Calculations on C2H8I6N4S2 (space group C2/c) with r²SCAN+rVV10 yield a volume of the unit cell of 1722 Å³, a number of formula units Z of 4 and a volume per atom of 19.57 Å³. Calculations on MgZn3Si2O8 (space group Cm) with PBEsol yield a volume of the unit cell of 249.7 Å³, a number of formula units Z of 2 and a volume per atom of 8.919 Å³. Calculations on hexagonal EuLiAs (space group P-62m, No. 189) with r2SCAN yield a volume of the unit cell (Z = 3) of 202.8 Å³. Calculations on In2PBi (space group I-42d) with LDA yield a volume of the unit cell of 481.5 Å³ and a number of formula units Z of 4. With r2SCAN, we obtain for orthorhombic Co7Hf2 (space group Fmmm, No. 69) a volume of the unit cell (Z = 4) of 462.6 Å³. Calculations on filled skutterudite Ru4LaSb12 with r2SCAN yield a volume of the unit cell (34 atoms) of 814.0 Å³. With r2SCAN, we obtain for tetragonal Pt2IrMo (space group I4/mmm, No. 139) a volume of the unit cell of 119.6 Å³ and a number of atoms in the cell of 8. With PBEsol, we obtain for MgAlGaSnAs4 (space group I-4) a volume of the unit cell of 402.0 Å³, a number of atoms in the cell of 16 and a volume per atom of 25.12 Å³. Calculations on monoclinic SnBaS2 (space group P21/c, No. 14) with MACE-MPA-0 (machine-learned potential) yield a volume of the unit cell of 489.1 Å³ and a number of atoms in the cell of 16. With r2SCAN, we obtain for hexagonal GdCa6KF16 (space group P-6m2, No. 187) a volume of the unit cell (Z = 1) of 301.2 Å³. Calculations on rhombohedral HgCdSSe (space group R3m, No. 160) with PBEsol yield a volume of the unit cell (hexagonal axes) of 321.7 Å³ and a number of formula units Z of 3. Calculations on monoclinic MnLiO2 with r2SCAN yield a volume of the unit cell of 73.28 Å³ and a number of formula units Z of 2. Calculations on NbTaW4 (space group Cmmm) with PET-OMAD-S (machine-learned potential) yield a volume of the unit cell (12 atoms) of 195.5 Å³. Calculations on rhombohedral ScInO3 (space group R32, No. 155) with PET-OMat-S (machine-learned potential) yield a volume of the unit cell (hexagonal axes, Z = 6) of 379.1 Å³. Calculations on monoclinic ScSi2 (space group C2/m, No. 12) with r2SCAN yield a volume of the unit cell of 216.8 Å³ and a number of formula units Z of 4. With PET-OMat-S (machine-learned potential), we obtain for orthorhombic Pd6CoFe5 (space group Immm, No. 71) a volume of the unit cell (Z = 2) of 329.2 Å³. With PET-OMAD-S (machine-learned potential), we obtain for tetragonal PbSnBe2Sb4 (space group I-4, No. 82) a volume of the unit cell (16 atoms) of 448.3 Å³. Calculations on tetragonal Bi2OS2 (space group P4/nmm, No. 129) with vdW-DF-C09 yield a volume of the unit cell of 219.4 Å³ and a number of atoms in the cell of 10. With r2SCAN, we obtain for Ru4Ge3 (space group I-43d) a volume of the unit cell of 406.8 Å³ and a number of atoms in the cell of 28. With r2SCAN, we obtain for La4MnOSe6 (space group P63mc) a volume of the unit cell of 593.3 Å³, a number of formula units Z of 2 and a volume per atom of 24.72 Å³. With PBE+U+D3(BJ)-ATM, we obtain for orthorhombic TiZrO4 (space group Pnc2, No. 30) a volume of the unit cell of 137.4 Å³ and a number of atoms in the cell of 12. Calculations on monoclinic Bi2AsS2 (space group C2/m, No. 12) with r²SCAN+rVV10 yield a volume of the unit cell of 514.4 Å³ and a number of formula units Z of 4. With PBEsol, we obtain for rhombohedral HgZn3S2Se2 (space group R3m, No. 160) a volume of the unit cell (hexagonal axes) of 536.3 Å³ and a number of formula units Z of 3. Calculations on tetragonal MnLaH3 (space group P4/mmm, No. 123) with r2SCAN yield a volume of the unit cell (5 atoms) of 55.35 Å³. Calculations on rhombohedral CuAl (space group R-3m, No. 166) with MACE-MPA-0 (machine-learned potential) yield a volume of the unit cell (hexagonal axes) of 82.05 Å³, a number of formula units Z of 3 and a volume per atom of 13.68 Å³. With r2SCAN, we obtain for orthorhombic PdScSi2 (space group Cmcm, No. 63) a volume of the unit cell (16 atoms) of 262.7 Å³. With r2SCAN, we obtain for KMn4AsSe3 (space group Cmcm) a volume of the unit cell of 987.5 Å³ and a number of formula units Z of 4. With SCAN, we obtain for rock-salt NaF (space group Fm-3m, No. 225) a volume of the unit cell of 94.05 Å³ and a number of atoms in the cell of 8. Calculations on rhombohedral GaFe (space group R-3m, No. 166) with r2SCAN yield a volume of the unit cell (hexagonal axes, 78 atoms) of 1036 Å³. With BEEF-vdW, we obtain for Pt3Au2 (space group R-3m) a volume of the unit cell (hexagonal axes) of 253.5 Å³, a number of formula units Z of 3 and a volume per atom of 16.90 Å³. With r²SCAN+rVV10, we obtain for monoclinic Pd2Rb5Cl9 (space group C2/m, No. 12) a volume of the unit cell of 922.6 Å³ and a number of atoms in the cell of 32. Calculations on monoclinic ScLuCF2 (space group C2/m, No. 12) with r2SCAN yield a volume of the unit cell (Z = 4) of 258.8 Å³.